Calculated properties

r²SCAN run on RbYSiS4 [P21] finished: heat of formation = -1.66 eV per atom
r²SCAN+rVV10 run on RbLiThSe3 [Cmcm] finished: energy separation between the two highest valence bands = 0.00 eV
r²SCAN run on YTa2CrC4 [Cmcm] finished: heat of formation = -0.46 eV per atom
r²SCAN run on amorphous Hf59Ta41 oxide (remark: a learned potential made the glass) finished: static dielectric constant = 19.015